Simulation summary

InAsS4 (I-4), Sn on In's site, in the growth that favours it most; r2SCAN+rVV10 with HSE06 band edges (remark: further charges may be stable); defect formation energy ΔH_D,q (q = +1, E_F = E_V): -0.87 eV; defect formation energy ΔH_D,q (q = 0, E_F = E_V): 1.13 eV; defect formation energy ΔH_D,q (q = -1, E_F = E_V): 3.03 eV